LuNbCo4 in F-43m by r2SCAN (remark: doubtful: the cells may be in different spin or electronic states, so their differences needn't come from the stated change) => volume of the unit cell (Z = 4) 315.4 Å³, volume per atom 13.14 Å³
Rb3TlCl4 in R-3m by r²SCAN+rVV10 => volume of the unit cell (hexagonal axes) 824.2 Å³, number of formula units Z 3
Si2GeSn in #10 by PBEsol => volume of the unit cell (8 atoms) 191.8 Å³
Sr3Al2S6 in #139 by vdW-DF-cx => volume of the unit cell (22 atoms) 510.6 Å³
Hf3SnO8 in #215 by HSE12s+SOC => volume of the unit cell 130.7 Å³, number of formula units Z 1, volume per atom 10.89 Å³
SrCa2O3 in #164 by r2SCAN => volume of the unit cell 89.22 Å³, number of formula units Z 1, volume per atom 14.87 Å³
LiFePb2O6 in #146 by LDA => volume of the unit cell (hexagonal axes) 326.3 Å³, number of formula units Z 3
W5Mo4 in #139 by MACE-MPA-0 (machine-learned potential) => volume of the unit cell (Z = 2) 285.7 Å³, volume per atom 15.87 Å³
Fe4CoNi in #123 by r2SCAN => volume of the unit cell (Z = 1) 69.36 Å³
Ga2Al2N3P in #156 by r2SCAN => volume of the unit cell (Z = 1) 102.1 Å³
TiPt2Se6 in #164 by GFN1-xTB (tight binding) => volume of the unit cell 168.1 Å³, number of formula units Z 1
CaPdCu4 in #216 by r2SCAN => volume of the unit cell 345.6 Å³, number of formula units Z 4